Ba₀.₇₅Sr₀.₂₅MoO₄ (space group I4₁/a, No. 88), disordered solid solution / r²SCAN / mixing energy: 4.8 meV/atom / interaction parameter: 0.154 eV per shared site / density: 4.86 g/cm³ / volume above Vegard's law: 0.0 %
CaZn₃.₇Pt₁.₃ (space group P6/mmm, No. 191), disordered solid solution / r²SCAN / mixing energy: -172.4 meV/atom / interaction parameter: -1.075 eV per shared site / density: 8.57 g/cm³ / volume above Vegard's law: 0.0 %
PdTe₀.₂₅Sb₀.₇₅ (space group P6₃/mmc, No. 194), disordered solid solution / r²SCAN / mixing energy: 3.4 meV/atom / interaction parameter: 0.036 eV per shared site / density: 9.10 g/cm³ / volume above Vegard's law: 0.2 %
MnCoSi₀.₅Ge₀.₅ (space group Pnma, No. 62), disordered solid solution / r²SCAN / mixing energy: 1.7 meV/atom / interaction parameter: 0.021 eV per shared site / net spin moment: 1.33 μB/atom / density: 7.28 g/cm³ / volume above Vegard's law: 0.0 %
Mo0.938Cr0.062Te2 (space group P63/mmc), random alloy / r2SCAN+rVV10 / mixing energy: 9.2 meV/atom / interaction parameter: 0.472 eV per shared site / net spin moment: 0.00 μB/atom / density: 7.50 g/cm³ / volume above Vegard's law: 0.0 %
Ca₀.₃₆₉Mg₀.₆₃₁O (space group Fm3̄m, No. 225), disordered solid solution / r²SCAN / mixing energy: 105.0 meV/atom / interaction parameter: 0.902 eV per shared site / density: 3.47 g/cm³ / volume above Vegard's law: 2.0 %
Ga₁.₂₅Rh₀.₇₅Se₃ (space group Cc, No. 9), disordered solid solution / r²SCAN (remark: The cell didn't keep the structure that is given, since its atoms moved up to 0.9 Å from their sites, so its values are those of a distorted form) / mixing energy: 98.7 meV/atom / interaction parameter: 1.052 eV per shared site / net spin moment: 0.01 μB/atom / density: 5.61 g/cm³ / volume above Vegard's law: 1.4 %
Zr₀.₆₃Te₀.₃₇Se₂ (space group P3̄m1, No. 164), disordered solid solution / r2SCAN+rVV10 / mixing energy: 12.4 meV/atom / interaction parameter: 0.159 eV per shared site / density: 5.48 g/cm³ / volume above Vegard's law: 1.0 %
Ti₀.₂₅Zn₀.₇₅NiSb (space group F4̄3m, No. 216), disordered solid solution / r²SCAN / mixing energy: -30.8 meV/atom / interaction parameter: -0.492 eV per shared site / net spin moment: 0.00 μB/atom / density: 7.83 g/cm³ / volume above Vegard's law: 0.2 %
Ca₃.₅Sr₀.₅IrO₆ (space group R3̄c, No. 167), disordered solid solution / r²SCAN / mixing energy: 14.1 meV/atom / interaction parameter: 0.354 eV per shared site / net spin moment: 0.09 μB/atom / density: 5.49 g/cm³ / volume above Vegard's law: 0.1 %
Ir₀.₂₅Rh₀.₇₅Si (space group Pnma, No. 62), disordered solid solution / r²SCAN / mixing energy: -6.2 meV/atom / interaction parameter: -0.066 eV per shared site / density: 9.25 g/cm³ / volume above Vegard's law: -0.1 %
Nb₀.₂₅Zr₀.₇₅B₂ (space group P6/mmm, No. 191), disordered solid solution / r²SCAN / mixing energy: 1.2 meV/atom / interaction parameter: 0.019 eV per shared site / density: 6.27 g/cm³ / volume above Vegard's law: -0.2 %
Co₂FeGa₀.₂₅Si₀.₇₅ (space group Fm3̄m, No. 225), disordered solid solution / r²SCAN / mixing energy: -13.4 meV/atom / interaction parameter: -0.285 eV per shared site / net spin moment: 1.44 μB/atom / density: 7.96 g/cm³ / volume above Vegard's law: -0.1 %
Zr₀.₉₇₅Ge₀.₀₂₅O₂ (space group P2₁/c, No. 14), disordered solid solution / r²SCAN / mixing energy: 9.3 meV/atom / interaction parameter: 1.149 eV per shared site / density: 5.77 g/cm³ / volume above Vegard's law: 0.3 %
VTiO₃ (space group C2/c, No. 15), disordered solid solution / r2SCAN+U / mixing energy: -23.0 meV/atom / interaction parameter: -0.230 eV per shared site / density: 4.66 g/cm³ / volume above Vegard's law: -0.2 %
ZrO₁.₈₇₅Te₀.₁₂₅ (space group P2₁/c, No. 14), disordered solid solution / r²SCAN (remark: The cell didn't keep the structure that is given, since its atoms moved up to 1.7 Å from their sites, so its values are those of a distorted form) / mixing energy: 139.7 meV/atom / interaction parameter: 3.577 eV per shared site / density: 5.55 g/cm³ / volume above Vegard's law: 8.5 %
Cu0.267Pd0.733RhO2 (space group R-3m), random alloy / r²SCAN / mixing energy: 15.1 meV/atom / interaction parameter: 0.309 eV per shared site / net spin moment: 0.01 μB/atom / density: 7.98 g/cm³ / volume above Vegard's law: 0.2 %
Ga₁.₇₉₂Al₀.₂₀₈O₃ (space group R3̄c, No. 167), disordered solid solution / r²SCAN / mixing energy: 4.1 meV/atom / interaction parameter: 0.110 eV per shared site / density: 6.23 g/cm³ / volume above Vegard's law: 0.1 %
Cr₀.₇₅Zr₀.₂₅N (space group Fm3̄m, No. 225), disordered solid solution / r²SCAN / mixing energy: 90.4 meV/atom / interaction parameter: 0.964 eV per shared site / density: 6.37 g/cm³ / volume above Vegard's law: 2.9 %